[r2SCAN+rVV10] Ba₂ZnZrS₅ [Cmc2₁, no. 36]: elastic constant C44 = 21.2 GPa, elastic constant C55 = 38.0 GPa, elastic constant C66 = 35.0 GPa
[LDA] Y₃TiO [Pm3̄m, no. 221]: net spin moment = 0.00 μB per atom
[r2SCAN+rVV10] Al(001) on B-ended ScB2(0001) (aluminium diboride structure): work of interfacial separation per unit area = 4.11 J m-2, effective work of adhesion min(W_sep, 2γ_metal) = 2.39 J m-2, wetting angle θ = 0 deg, interfacial separation = 1.71 Å
[r2SCAN+rVV10] In₂TeSe [P6̄m2, no. 187]: enthalpy of formation = -0.53 eV/atom
[r2SCAN shifted to the HSE06 gap] SrRuF₅ [C2/c, no. 15]: theoretical onset–gap separation (E_onset − E_gap) = 0.04 eV, threshold energy for direct absorption of 10 per micrometer = 3.82 eV, direct-transition absorption coefficient α(589 nm) = 0.00 per μm, maximum theoretical PV efficiency for a 0.5-micrometer-thick absorber (direct absorption only) = 3.0 %
[r2SCAN+rVV10] Ni₂SiTe₄ [I4/mmm, no. 139]: average volume per atom = 23.4 Å³/atom
[r2SCAN+rVV10] NaPuH₂Br₈ [P1̄, no. 2]: average Bader charge of Na = 0.87 e, average Bader charge of Pu = 2.04 e, average Bader charge of H = 0.19 e, average Bader charge of Br = -0.41 e
[r2SCAN] Sr₅Al₅Sn [P6̄m2, no. 187]: elastic constant C11 = 72.9 GPa, elastic constant C12 = 22.4 GPa, elastic constant C13 = 20.7 GPa, elastic constant C33 = 73.7 GPa, elastic constant C44 = 22.4 GPa